At the PBEsol level, SrAuTeF (space group P4/nmm) shows a cell volume V (8 atoms) of 172.2 Å³.
At the PBEsol level, Pt₂AgRu (space group P3m1, #156) shows a unit cell volume (Z = 1) of 60.03 Å³ and a volume per atom of 15.01 Å³.